DFT results

Nb3GaC2 (space group P6_3/mmc) by r2SCAN -> EFG V_zz (Ga) -13.6 ×10²¹ V/m², η_Q(Ga) 0.00, modulus of the gallium nuclear quadrupole coupling e²Qq/h 56.0 MHz, frequency of the uppermost Ga NQR line 28.0 MHz, EFG V_zz (C) -0.15 ×10²¹ V/m², η_Q(C) 0.00
C18H14Cl2CoN2 (space group P2/c) by r2SCAN+rVV10 -> EFG V_zz (N) -5.49 ×10²¹ V/m², η_Q(N) 0.09, modulus of the nitrogen nuclear quadrupole coupling e²Qq/h 2.71 MHz, frequency of the uppermost N NQR line 2.09 MHz, EFG V_zz (Co) 4.42 ×10²¹ V/m², η_Q(Co) 0.99
YMg2Ni (space group Cmcm) by r2SCAN -> EFG V_zz (Ni) 2.85 ×10²¹ V/m², η_Q(Ni) 0.73, modulus of the nickel nuclear quadrupole coupling e²Qq/h 11.2 MHz, frequency of the uppermost Ni NQR line 6.06 MHz
Ra3Sc2UO9 (space group P-3m1) by r2SCAN -> EFG V_zz (Sc) 0.54 ×10²¹ V/m², η_Q(Sc) 0.00, modulus of the scandium nuclear quadrupole coupling e²Qq/h 2.88 MHz, frequency of the uppermost Sc NQR line 0.618 MHz, EFG V_zz (U) -0.21 ×10²¹ V/m², η_Q(U) 0.00
CaRhGeSi2 (space group I4mm) by r2SCAN -> EFG V_zz (Ge) -8.39 ×10²¹ V/m², η_Q(Ge) 0.00, modulus of the germanium nuclear quadrupole coupling e²Qq/h 39.8 MHz, frequency of the uppermost Ge NQR line 6.63 MHz, EFG V_zz (Si) 5.93 ×10²¹ V/m², η_Q(Si) 0.02
Sc2RuSnC (space group P4/mmm) by r2SCAN -> EFG V_zz (Sc) -7.79 ×10²¹ V/m², η_Q(Sc) 0.55, modulus of the scandium nuclear quadrupole coupling e²Qq/h 41.4 MHz, frequency of the uppermost Sc NQR line 8.60 MHz, EFG V_zz (Ru) -16.6 ×10²¹ V/m², η_Q(Ru) 0.00
Y2ZrIr4Ge3 (space group P-4m2) by r2SCAN -> EFG V_zz (Y) 2.67 ×10²¹ V/m², η_Q(Y) 0.13, EFG V_zz (Zr) 2.68 ×10²¹ V/m², η_Q(Zr) 0.00, modulus of the zirconium nuclear quadrupole coupling e²Qq/h 11.4 MHz, frequency of the uppermost Zr NQR line 3.43 MHz
elpasolite K2NaFeF6 by r2SCAN+U -> EFG V_zz (K) 0.00 ×10²¹ V/m², EFG V_zz (Na) 0.00 ×10²¹ V/m², EFG V_zz (Fe) 0.00 ×10²¹ V/m², EFG V_zz (F) 5.57 ×10²¹ V/m², η_Q(F) 0.00
AgCuVO4 (space group Pnma) by r2SCAN+U -> EFG V_zz (Ag) 8.21 ×10²¹ V/m², η_Q(Ag) 0.35, EFG V_zz (Cu) -17.1 ×10²¹ V/m², η_Q(Cu) 0.16, modulus of the copper nuclear quadrupole coupling e²Qq/h 90.8 MHz, frequency of the uppermost Cu NQR line 45.6 MHz
SrFeAl4 (space group Pmma) by r2SCAN -> EFG V_zz (Sr) -3.43 ×10²¹ V/m², η_Q(Sr) 0.78, modulus of the strontium nuclear quadrupole coupling e²Qq/h 25.3 MHz, frequency of the uppermost Sr NQR line 4.00 MHz, EFG V_zz (Fe) -4.43 ×10²¹ V/m², η_Q(Fe) 0.10
SrMnRhGe2 (space group I-4m2) by r2SCAN -> EFG V_zz (Sr) -2.76 ×10²¹ V/m², η_Q(Sr) 0.21, modulus of the strontium nuclear quadrupole coupling e²Qq/h 20.3 MHz, frequency of the uppermost Sr NQR line 3.38 MHz, EFG V_zz (Mn) 1.45 ×10²¹ V/m², η_Q(Mn) 0.35
Au4ZnAl (space group C2/c) by r2SCAN -> EFG V_zz (Zn) 3.35 ×10²¹ V/m², η_Q(Zn) 0.45, modulus of the zinc nuclear quadrupole coupling e²Qq/h 9.89 MHz, frequency of the uppermost Zn NQR line 2.86 MHz, EFG V_zz (Al) 0.86 ×10²¹ V/m², η_Q(Al) 0.31
CaCoTe2O8 (space group Cmmm) by r2SCAN+U -> EFG V_zz (Ca) 3.01 ×10²¹ V/m², η_Q(Ca) 0.08, modulus of the calcium nuclear quadrupole coupling e²Qq/h 2.97 MHz, frequency of the uppermost Ca NQR line 0.637 MHz, EFG V_zz (Co) 13.1 ×10²¹ V/m², η_Q(Co) 0.79
C7H5F2NO (space group P21) by r2SCAN+rVV10 -> EFG V_zz (O) -14.1 ×10²¹ V/m², η_Q(O) 0.27, modulus of the oxygen nuclear quadrupole coupling e²Qq/h 8.74 MHz, frequency of the uppermost O NQR line 2.59 MHz, EFG V_zz (N) -7.33 ×10²¹ V/m², η_Q(N) 0.50
Mn2Pd9Sb (space group P4/mmm) by r2SCAN -> EFG V_zz (Mn) 0.20 ×10²¹ V/m², η_Q(Mn) 0.00, modulus of the manganese nuclear quadrupole coupling e²Qq/h 1.57 MHz, frequency of the uppermost Mn NQR line 0.470 MHz, EFG V_zz (Sb) 0.80 ×10²¹ V/m², η_Q(Sb) 0.00
InSAt (space group P2_1/c) by r2SCAN+rVV10 -> EFG V_zz (In) 7.52 ×10²¹ V/m², η_Q(In) 0.38, modulus of the indium nuclear quadrupole coupling e²Qq/h 140 MHz, frequency of the uppermost In NQR line 23.1 MHz, EFG V_zz (S) -7.01 ×10²¹ V/m², η_Q(S) 0.60
Ca8Ir2Ag (space group Cm) by r2SCAN -> EFG V_zz (Ag) -6.28 ×10²¹ V/m², η_Q(Ag) 0.60
Y2ZrZn (space group P4/mmm) by r2SCAN -> EFG V_zz (Zn) -1.95 ×10²¹ V/m², η_Q(Zn) 0.00, modulus of the zinc nuclear quadrupole coupling e²Qq/h 5.77 MHz, frequency of the uppermost Zn NQR line 1.73 MHz
Cs2RbInAs2 (space group Ibam) by r2SCAN+rVV10 -> EFG V_zz (As) -16.4 ×10²¹ V/m², η_Q(As) 0.07, modulus of the arsenic nuclear quadrupole coupling e²Qq/h 123 MHz, frequency of the uppermost As NQR line 61.7 MHz
NaTi2O4 (space group Pnma) by r2SCAN+U -> EFG V_zz (Na) -0.44 ×10²¹ V/m², η_Q(Na) 0.38, modulus of the sodium nuclear quadrupole coupling e²Qq/h 1.10 MHz, frequency of the uppermost Na NQR line 0.563 MHz
DyAgSe2 (space group P2_12_12_1) by r2SCAN -> EFG V_zz (Ag) 6.46 ×10²¹ V/m², η_Q(Ag) 0.15
Ta6MoPd (space group I4/mmm) by r2SCAN -> EFG V_zz (Mo) -16.2 ×10²¹ V/m², η_Q(Mo) 0.00, modulus of the molybdenum nuclear quadrupole coupling e²Qq/h 8.63 MHz, frequency of the uppermost Mo NQR line 2.59 MHz, EFG V_zz (Pd) -2.18 ×10²¹ V/m², η_Q(Pd) 0.00
Cd2Cl3F (space group C2/m) by r2SCAN+rVV10 -> EFG V_zz (F) -5.86 ×10²¹ V/m², η_Q(F) 0.19
ZrMnP (space group Pnma) by r2SCAN -> EFG V_zz (Zr) -2.27 ×10²¹ V/m², η_Q(Zr) 0.04, modulus of the zirconium nuclear quadrupole coupling e²Qq/h 9.66 MHz, frequency of the uppermost Zr NQR line 2.90 MHz, EFG V_zz (Mn) -1.28 ×10²¹ V/m², η_Q(Mn) 0.99
Y3RhCu3 (space group C2/m) by r2SCAN -> EFG V_zz (Rh) -8.27 ×10²¹ V/m², η_Q(Rh) 0.52
BaAg7Al5 (space group Imm2) by r2SCAN -> EFG V_zz (Ba) 2.58 ×10²¹ V/m², η_Q(Ba) 0.43, modulus of the barium nuclear quadrupole coupling e²Qq/h 14.7 MHz, frequency of the uppermost Ba NQR line 7.60 MHz
Zr4CoNiAs2 (space group Pm) by r2SCAN -> EFG V_zz (Co) -2.47 ×10²¹ V/m², η_Q(Co) 0.82, modulus of the cobalt nuclear quadrupole coupling e²Qq/h 25.1 MHz, frequency of the uppermost Co NQR line 5.00 MHz, EFG V_zz (Ni) -2.66 ×10²¹ V/m², η_Q(Ni) 0.99
Ba3LaSe4 (space group Cmmm) by r2SCAN+rVV10 -> EFG V_zz (La) 1.90 ×10²¹ V/m², η_Q(La) 0.54, modulus of the lanthanum nuclear quadrupole coupling e²Qq/h 9.48 MHz, frequency of the uppermost La NQR line 1.97 MHz
Sc3Hf3MnSb2 (space group P-62m) by r2SCAN -> EFG V_zz (Sb) 0.80 ×10²¹ V/m², η_Q(Sb) 0.00, modulus of the antimony nuclear quadrupole coupling e²Qq/h 10.5 MHz, frequency of the uppermost Sb NQR line 3.14 MHz
K2CoCl2F2 (space group C2/m) by r2SCAN+U -> EFG V_zz (K) 1.00 ×10²¹ V/m², η_Q(K) 0.39, modulus of the potassium nuclear quadrupole coupling e²Qq/h 1.46 MHz, frequency of the uppermost K NQR line 0.747 MHz, EFG V_zz (Co) 10.2 ×10²¹ V/m², η_Q(Co) 0.42
K2Tl2P2S6 (space group C2/m) by r2SCAN+rVV10 -> EFG V_zz (P) 1.43 ×10²¹ V/m², η_Q(P) 0.16
Au3In3Sb (space group R-3) by r2SCAN -> EFG V_zz (In) 9.97 ×10²¹ V/m², η_Q(In) 0.52, modulus of the indium nuclear quadrupole coupling e²Qq/h 186 MHz, frequency of the uppermost In NQR line 30.3 MHz, EFG V_zz (Sb) -14.1 ×10²¹ V/m², η_Q(Sb) 0.00